Within r²SCAN, W$_8$Ge$_2$GaSi$_{13}$ [Cm] (middle pair) is found to have a shortest distance between the two Ga atoms of 4.201 Å.